Simulation summary

GaGdZn in No. 194 | r²SCAN | largest atom-resolved magnetic moment 7.20 μB | spontaneous magnetization 1.41 T | abs(P(E$_F$)) 1 % | min(E$_{non}$-FM) − E$_{FM}$ 11 meV per magnetic atom
InO(OH) in P213 | r²SCAN | 11 component of the elastic stiffness tensor in Voigt notation 262 GPa | 12 component of the elastic stiffness tensor in Voigt notation 102 GPa | 44 component of the elastic stiffness tensor in Voigt notation 73.9 GPa
Li2B2S5 in Cmcm | r²SCAN | Pugh's ductility index (B/G) 2.20 | v$_l$ 4.27 km s⁻¹ | shear sound velocity 2.27 km s⁻¹ | average speed of sound 2.54 km s⁻¹ | Debye characteristic temperature 279 K | κ$_{min}$ 0.67 W m-1 K-1
Bi$_2$NiO$_8$Pt in No. 10, Sn incorporated on the Bi sublattice ($\mathrm{Sn_{Bi}}$), 1/4 substitution | PBEsol+DMFT | largest paramagnetic-state d-shell local moment at long times 1.476 μB | maximum instantaneous local moment of a d shell 1.673 μB
CoInSn in No. 216 | r²SCAN | R at λ = 450 nm 59 % | R at λ = 550 nm 52 % | R at λ = 633 nm 54 % | R at λ = 650 nm 55 %
Pnma IrGe (001)/F$\bar{4}$3m BN (100) stack | r2SCAN+rVV10 | shortest distance across the interface 1.89 Å | interface dipole (ID) 0.29 eV
B$_2$BaSe$_6$ in No. 64, holes in the valence band | r2SCAN with spin–orbit coupling | maximum PF/τ at 300 K with a Seebeck coefficient of at least 100 μV/K in magnitude 4.0 ×10¹⁰ W/(m K² s)
zinc indium telluride (ZnIn$_2$Te$_4$) in No. 111, holes in the valence band | HSE06 with spin–orbit coupling | Seebeck coefficient α for a doping density of 1e+18/cm³ at 900 K 624 μV/K | Seebeck coefficient α for a doping density of 1e+19/cm³ at 900 K 430 μV/K | Seebeck coefficient α for a doping density of 1e+20/cm³ at 900 K 251 μV/K | Seebeck coefficient α for a doping density of 1e+21/cm³ at 900 K 112 μV/K
MgIr3B2 in P6/mmm | r²SCAN | density of states at the Fermi energy 0.17 per eV per atom
AlCaNY$_2$ in No. 123 | r²SCAN | electric field gradient V$_{zz}$ at Al 0.51 ×10²¹ V/m² | asymmetry parameter η of the Al EFG tensor 0.00 | magnitude of the Al quadrupole coupling constant 1.81 MHz | position of the highest-frequency peak in the aluminum NQR spectrum 0.542 MHz | electric field gradient V$_{zz}$ at N 0.28 ×10²¹ V/m² | asymmetry parameter η of the N EFG tensor 0.00
C4H6AgN3O5 in Pnma | r2SCAN+rVV10 | E_above_hull 371 meV/atom | cohesive energy per atom 4.44 eV atom⁻¹ | calculated density 2.60 g/cc
GeLaZn$_3$ in No. 63 | r²SCAN | electron–phonon coupling constant λ 0.38 | proportion of the total e-ph coupling strength λ carried by the three lowest-lying branches 26 % | superconducting transition temperature 0.14 K | anisotropic T$_c$ 0.15 K | superconducting transition temperature from the McMillan formula 0.17 K | superconducting transition temperature from the Allen–Dynes formula 0.17 K
Se$_4$Sn$_3$ in No. 166 | r2SCAN+rVV10 (remark: without LO-TO splitting) | maximum zone-center phonon frequency (no LO-TO splitting) 201 cm^-1
ZnNi4O5 in C2/m, at 300 K | r2SCAN+U | κ$_L$ along a in a single 100 nm grain 9.4 W m-1 K-1 | lattice thermal conductivity along the b axis within a single 100 nm grain 11 W m-1 K-1 | c-axis κ$_{ph}$ within one 100 nm crystallite 9.2 W m-1 K-1
NbSnSb in Fmmm | r²SCAN | Sb 5s PDOS per atom integrated over occupied states 1.6 | DOS-weighted average of E − E$_F$ over occupied Sb 5s states -9.79 eV | Sb 5p PDOS per atom integrated over occupied states 3.2 | DOS-weighted average of E − E$_F$ over occupied Sb 5p states -3.46 eV
AlBa$_4$O$_8$V in No. 7 | r²SCAN | volume 16.9 A^3/atom
Be$_4$NaO$_7$Sb in No. 186 | r²SCAN | bulk modulus K 199 GPa
AgCuIn$_2$Se$_4$ in No. 121 | r2SCAN+rVV10 | lightness (L*) 57 | a* 3 | yellowness (b*) 1 | colour coordinate C* (CIELAB) 3
Ta7Mo, (100) film, about 9 Å thick ({110} on the underlying cubic axes), with W for the outermost Mo | HSE | average DOS within approximately ±0.2 eV of the Fermi level 0.844 states/eV per atom
Cs$_2$F$_5$Ni in No. 123 | r2SCAN+U | mean Cs Bader volume 34.0 Å^3 | mean Ni Bader volume 7.1 Å^3 | mean F Bader volume 14.6 Å^3
TiFeNiAl in F-43m | WC | calculated band-gap energy 0.00 eV
Cr$_2$MnO$_8$Pt in No. 65 | r2SCAN+U (remark: metallic, and in good metals electrons carry most of the heat) | Pugh's ductility index (B/G) 2.33 | v$_l$ 7.48 km s⁻¹ | shear sound velocity 3.91 km s⁻¹ | average speed of sound 4.37 km s⁻¹ | Debye characteristic temperature 608 K | κ$_{min}$ 1.9 W m-1 K-1
FeS$_6$Ta$_3$ in No. 182 | rev-vdW-DF2 | largest atom-resolved magnetic moment 0.55 μB | spontaneous magnetization 0.00 T | abs(P(E$_F$)) 0.00 % | min(E$_{non}$-FM) − E$_{FM}$ -12 meV per magnetic atom
MgPt$_3$ in No. 69 | HSE | calculated band-gap energy 0.00 eV
amorphous SnSe (atomic ratio Sn:Se = 7:93) | r2SCAN with HSE06's shift (remark: a learned potential made the glass; this method failed a lab check: Tauc gap, between like materials) | calculated optical band gap (Tauc) 1.365 eV
amorphous Al$_2$O$_3$, interstitial Co ($\mathrm{Co_{i}}$) | HSE (remark: this method missed its lab check; a learned potential made the glass; only 2 of 6 sites gave a value) | trap level σ over sites (vertical transition +2 → +3, energies from E$_v$) 0.07 eV
Si$_3$Yb in No. 139 | r²SCAN | average Bader charge of Yb 1.33 e | average Bader charge of Si -0.44 e
Cu$_4$NiSc$_5$ in No. 123 | r²SCAN | ρλ figure of merit along the worst transport axis 14.4 ×10⁻¹⁶ Ω m²
CdGa$_2$ZnZr$_8$ in No. 89 | GGA-PBEsol | volume 20.1 A^3/atom
chalcopyrite GeMgSb$_2$ | DD-RSH-CAM with spin-orbit coupling | calculated difference between the lowest direct and fundamental band gaps (E$_{dir}$ − E$_g$) in DD-RSH-CAM 0.00 eV
Rb2HgSnSe4 in I-42m | HSE | calculated smallest direct gap 2.44 eV
AgCu$_2$GaSc$_4$ in No. 166 | r²SCAN | absorption cross section per unit volume of a small sphere in water from 400 to 700 nm 20 μm²/μm³ | absorption cross section per unit volume of a small sphere in water from 700 to 1350 nm 11 μm²/μm³